DFT results

Task: estimate the r²SCAN+rVV10 result for SrLaCuTe₂Se [Cmcm].
Answer: shear modulus 25.0 GPa, Young's modulus 63.5 GPa, Poisson ratio 0.27, density 5.93 g/cm³, hydrostatic bulk modulus 46.0 GPa and universal anisotropy index 0.36

Task: estimate the r²SCAN result for Y₂Co₅B₄ [Fmmm].
Answer: shear modulus 108 GPa, Young's modulus 273 GPa, Poisson ratio 0.26, density 6.96 g/cm³, hydrostatic bulk modulus 190 GPa and universal anisotropy index 0.32

Q: What does r²SCAN give for ScAgAu [I4mm]?
A: The shear modulus is 46.3 GPa, the Young's modulus is 123 GPa, the Poisson ratio is 0.32, the density is 10.5 g/cm³, the hydrostatic bulk modulus is 114 GPa and the universal anisotropy index is 1.7.

Q: What does r²SCAN give for KV₅Se₈ [Cm]?
A: The shear modulus is 31.7 GPa, the Young's modulus is 79.7 GPa, the Poisson ratio is 0.26, the density is 5.14 g/cm³, the hydrostatic bulk modulus is 54.3 GPa and the universal anisotropy index is 0.38.

Q: What does r²SCAN give for Sc2RuIr3Si4 [P-4m2]?
A: The shear modulus is 41.4 GPa, the Young's modulus is 116 GPa, the Poisson ratio is 0.40, the density is 9.24 g/cm³, the hydrostatic bulk modulus is 196 GPa and the universal anisotropy index is 0.58.

Task: estimate the r²SCAN+rVV10 result for GaAl2N3 [Cmc21].
Answer: shear modulus 125 GPa and Young's modulus 314 GPa

Q: What does r²SCAN+rVV10 give for RhPS₄ [P1̄]?
A: The shear modulus is 12.3 GPa, the Young's modulus is 31.1 GPa, the Poisson ratio is 0.26, the density is 3.38 g/cm³, the hydrostatic bulk modulus is 15.6 GPa and the universal anisotropy index is 6.9.

Q: What does r²SCAN+rVV10 give for Sr₃Ge₂N₂ [P2₁/m]?
A: The shear modulus is 34 GPa and the Young's modulus is 85 GPa.

Task: estimate the r²SCAN result for TiNi9Al2 [P4/mmm].
Answer: shear modulus 104 GPa, Young's modulus 267 GPa, Poisson ratio 0.29, density 7.86 g/cm³, hydrostatic bulk modulus 207 GPa and universal anisotropy index 0.93

Task: estimate the r²SCAN result for Ta5Ga3 [I4/mcm].
Answer: shear modulus 111 GPa and Young's modulus 281 GPa

Task: estimate the r²SCAN result for Sc₄Rh₂Pd₃ [P3̄m1].
Answer: shear modulus 30.7 GPa, Young's modulus 85.4 GPa, Poisson ratio 0.39, density 7.71 g/cm³, hydrostatic bulk modulus 132 GPa and universal anisotropy index 3.2

Task: estimate the r²SCAN result for Mg₂(AsO₄)F [Cc].
Answer: shear modulus 55.0 GPa, Young's modulus 141 GPa, Poisson ratio 0.29, density 3.68 g/cm³, hydrostatic bulk modulus 109 GPa and universal anisotropy index 0.25

As measured, Rb2Si2O5 (amorphous) has a shear modulus of 13.9 GPa.
Q: What does r²SCAN give for Rb₂Si₂O₅ [P2₁/c]?
A: The shear modulus is 19 GPa and the Young's modulus is 50 GPa.

Measurements on Ag3AuSe2 (fischesserite, I4132) find a density of 9.1 g/cm³ (X-ray density).
Task: estimate the r²SCAN result for Ag₃AuSe₂ [R32].
Answer: shear modulus 9.5 GPa, Young's modulus 27.0 GPa, Poisson ratio 0.43, density 8.42 g/cm³, hydrostatic bulk modulus 57.0 GPa and universal anisotropy index 4.9

Q: What does r²SCAN give for Y2NiRhAl [Imm2]?
A: The shear modulus is 34.0 GPa, the Young's modulus is 92.0 GPa, the Poisson ratio is 0.35, the density is 6.28 g/cm³, the hydrostatic bulk modulus is 104 GPa and the universal anisotropy index is 0.92.

Task: estimate the r²SCAN+rVV10 result for (KrF₂)(ClF₅) [P2₁2₁2₁].
Answer: shear modulus 4 GPa and Young's modulus 11 GPa